monoclinic Ti$_{2}$PtGe$_{2}$ (C2/m) | r2SCAN | imaginary part of the interband dielectric function at 3 eV 15 | imaginary part of the interband dielectric function at 5 eV 11
tetragonal HfPd$_{5}$Sb (P4/mmm) | r2SCAN | CIELAB lightness L* 82 | a* 0.00 | b* 2 | CIELAB chroma 2
GeS (P63mc) | r²SCAN+rVV10 | V$_{zz}$ at the Ge nucleus -9.45 ×10²¹ V/m² | EFG asymmetry parameter η at the Ge site 0.00 | Ge quadrupolar coupling constant C$_{Q}$ (absolute value) 44.8 MHz | highest zero-field quadrupole resonance frequency of the Ge nuclei 7.46 MHz | V$_{zz}$ at the S nucleus -3.51 ×10²¹ V/m² | EFG asymmetry parameter η at the S site 0.00
orthorhombic LaFeRu (Imma) | r2SCAN | logarithmic volume derivative of the magnetic moment 0.72 | bulk modulus B 114 GPa
triclinic C$_{20}$H$_{20}$AsF$_{6}$O$_{4}$S$_{8}$ (P-1) | r²SCAN+rVV10 | occupation n_2p per F atom 5.4 | occupied F 2p band center relative to the Fermi level -6.57 eV
hexagonal La$_{3}$RhGa$_{3}$Sn$_{2}$ (P-62m) | r2SCAN | imaginary part of the interband dielectric function at 0.5 eV 20 | imaginary part of the interband dielectric function at 0.75 eV 24 | imaginary part of the interband dielectric function at 1 eV 26 | imaginary part of the interband dielectric function at 1.25 eV 25 | imaginary part of the interband dielectric function at 1.5 eV 27 | imaginary part of the interband dielectric function at 2 eV 23
1T-VSe$_{2}$ (P-3m1), under biaxial strain of +1.6% in the (0001) plane | r²SCAN+D3(BJ) | min. optical phonon freq. at Γ (imag. as negative) 114.5 cm^-1
orthorhombic MgHg$_{2}$S$_{3}$ (Imm2), mercury antisite on the magnesium site ($\mathrm{Hg_{Mg}}$), under the most favorable growth conditions for the defect | r²SCAN+rVV10 with HSE06 band edges (remark: further charges may be stable) | formation energy in the +2 charge state with the Fermi level at the valence band maximum -0.16 eV | formation energy in the 0 charge state with the Fermi level at the valence band maximum 0.01 eV
Ba2NiOsO6 (P-3m1) | r²SCAN+U | occupation n_5p per Ba atom 5.9 | occupied Ba 5p band center relative to the Fermi level -11.82 eV | occupation n_3d per Ni atom 8.2 | occupied Ni 3d band center relative to the Fermi level -3.96 eV | occupation n_5d per Os atom 5.1 | occupied Os 5d band center relative to the Fermi level -5.30 eV
Ti4GaAl5 (P4/m) | r2SCAN | modulus of elasticity in shear 86.6 GPa | elastic modulus (E) 209 GPa | Poisson's ratio 0.21 | ρ 4.18 g/cc | bulk modulus B 120 GPa | elastic anisotropy (universal index) 0.40
KTa0.5Nb0.5O3/CaSnO3 on KTa0.5Nb0.5O3(001) | a dielectric-dependent hybrid + SOC (remark: this method failed a lab check: barrier for electrons) | conduction-band edge of the second layer above that of the first layer 0.799 eV
tetragonal Sc$_{2}$Ni$_{2}$Rh$_{4}$C (I4/mmm) | r2SCAN | unscreened Drude plasma frequency ħω_p 3.92 eV | lowest principal unscreened plasma frequency 3.36 eV | energy of the lowest plasmon mode 13.03 eV | absorptance averaged over the solar spectrum in the opaque limit 44 % | daylight transmittance of a 10 nm film 19 % | spectral width of the hyperbolic regime 0.00 eV
cubic In$_{4}$SnS$_{4}$ (Pa-3) | r²SCAN+rVV10 | elastic constant C$_{11}$ 49.5 GPa | elastic constant C$_{12}$ 24.6 GPa | elastic constant C$_{44}$ 22.4 GPa
tetragonal Mg$_{4}$TaPd$_{5}$ (P4/mmm) | r2SCAN | reflectivity at 450 nm 53 % | reflectivity at 550 nm 66 % | reflectivity at 633 nm 62 % | reflectivity at 650 nm 63 %
tetragonal HfO$_{2}$(001)/Ba$_{2}$ZnBi$_{2}$(010) interface | r²SCAN+rVV10 with HSE06 band edges | valence-band edge of the film above that of the substrate -4.89 eV | conduction-band edge of the film above that of the substrate 1.38 eV
Fe2(SeO3)3 (P63/m) | B3LYP | theoretical min. direct gap 3.68 eV